formula, space group, functional, unit cell volume [Å³], number of atoms in the cell
cubic Pb2ZrRuO6, Fm-3m, RPBE, 553.7, 40